Computed values

When δ-AuSn is calculated with vdW-DF-cx, the volume of the unit cell (4 atoms) is 91.04 Å³ and the volume per atom is 22.76 Å³. When ordered Ga0.25Al0.25In0.5As0.5P0.25Sb0.25 in Pm, No. 6 is calculated with PET-OMat-S (machine-learned potential), the unit-cell volume is 219.3 Å³ and the number of atoms in the cell is 8. When Ag4CaSb2 in R-3m, No. 166 is calculated with hybrid DFT (HSE06), the cell volume (hexagonal axes) is 474.7 Å³ and the number of atoms in the cell is 21. When AsBiO8Ta2 in P-1, No. 2 is calculated with DFT (r2SCAN), the unit cell volume (Z = 2) is 323.5 Å³ and the volume per atom is 13.48 Å³. When ordered Si0.25Ge0.75 in P-4m2, No. 115 is calculated with GFN1-xTB (tight binding), the cell volume is 94.88 Å³, the number of atoms in the cell is 4 and the volume per atom is 23.72 Å³. When monoclinic perovskite lanthanum vanadium trioxide is calculated with r²SCAN+U, the unit cell volume is 242.8 Å³ and the number of formula units Z is 4. We ran DFT (PBE) on B2 NiMn in Pm-3m and found that its conventional cell volume (2 atoms) is 24.91 Å³ and its volume per atom is 12.46 Å³. We ran DFT (PBE) on tetragonal barium metatitanate and found that its unit cell volume is 66.63 Å³ and its number of formula units Z is 1. We ran PET-OMat-S (machine-learned potential) on ordered Ge0.5Sn0.5O2 in Cmmm, No. 65 and found that its unit cell volume is 134.0 Å³ and its number of atoms in the cell is 12. We ran DFT (PBEsol) on Bi4O10SiSn in Cm, No. 8 and found that its volume of the unit cell is 471.0 Å³ and its number of formula units Z is 2. We ran SevenNet-0 (machine-learned potential) on O4TiV in I41md, No. 109 and found that its cell volume (24 atoms) is 253.5 Å³. When Co2Fe3 in R-3m, No. 166 is calculated with EAM (force field), the volume of the unit cell (hexagonal axes, Z = 3) is 171.6 Å³ and the volume per atom is 11.44 Å³. We ran DFT (r2SCAN) on AgSiY in P-62m, No. 189 and found that its unit cell volume (9 atoms) is 179.8 Å³. When RbHgInF6 in P312 is calculated with SevenNet-l3i5 (machine-learned potential), the unit cell volume (9 atoms) is 185.3 Å³. When HfO8Si2Sn in Cmmm, No. 65 is calculated with DFT (PBE), the unit cell volume (Z = 2) is 247.6 Å³. When Bi2SrTe4 in R-3m, No. 166 is calculated with rev-vdW-DF2, the conventional cell volume (hexagonal axes, Z = 3) is 748.6 Å³ and the volume per atom is 35.65 Å³. We ran BEEF-vdW on inverse Heusler CoFe2Ge and found that its unit cell volume is 187.8 Å³ and its number of atoms in the cell is 16. When MgO6Sn5 in Pmm2, No. 25 is calculated with MACE-MPA-0+D3(BJ) (machine-learned potential), the unit cell volume (Z = 1) is 215.0 Å³ and the volume per atom is 17.92 Å³. When MgMn2Rh3 in P4/mmm, No. 123 is calculated with DFT (r2SCAN), the unit cell volume is 84.84 Å³ and the number of formula units Z is 1. We ran DFT (r2SCAN) on Na4Mg3Te in P321 and found that its cell volume is 274.1 Å³ and its number of atoms in the cell is 8. We ran DFT (PBE) on C3NTi4 in R-3m, No. 166 and found that its cell volume (hexagonal axes, Z = 3) is 240.5 Å³. We ran DFT (r2SCAN) on Bi4Li3Rh3 in Fm-3m, No. 225 and found that its unit-cell volume is 2541 Å³ and its number of atoms in the cell is 80. We ran rigid-ion Morse (force field) on MgZnSi2O6 in C2/c and found that its volume of the conventional unit cell is 444.2 Å³ and its number of formula units Z is 4. When cubic sodium tetraselenoantimonate is calculated with r²SCAN+rVV10, the unit cell volume is 409.3 Å³, the number of atoms in the cell is 16 and the volume per atom is 25.58 Å³. When BiSe3Sn in R-3, No. 148 is calculated with r²SCAN+D3(BJ), the volume of the conventional unit cell (hexagonal axes, Z = 6) is 881.0 Å³. When F6In2O2 in Fmmm, No. 69 is calculated with r²SCAN+rVV10, the cell volume is 674.8 Å³ and the number of atoms in the cell is 40. When Mg3O6W in P21/c, No. 14 is calculated with DFT (r2SCAN), the volume of the unit cell is 204.0 Å³, the number of atoms in the cell is 20 and the volume per atom is 10.20 Å³. When Ge2NiPtSi2 in R-3m, No. 166 is calculated with SevenNet-0 (machine-learned potential), the volume of the unit cell (hexagonal axes, 18 atoms) is 285.8 Å³. We ran DFT (r2SCAN) on ScPt2Cd in P4/mmm and found that its unit cell volume (Z = 1) is 68.77 Å³ and its volume per atom is 17.19 Å³. We ran DFT (r2SCAN) on LiO3PuRb in P21/m, No. 11 and found that its volume of the conventional unit cell is 202.3 Å³ and its number of formula units Z is 2. When Mg2O4V in C2/m, No. 12 is calculated with MACE-MPA-0 (machine-learned potential), the unit cell volume is 166.6 Å³, the number of formula units Z is 2 and the volume per atom is 11.90 Å³. We ran optB88-vdW on zinc-blende ZnTe and found that its volume of the unit cell is 239.8 Å³, its number of formula units Z is 4 and its volume per atom is 29.98 Å³.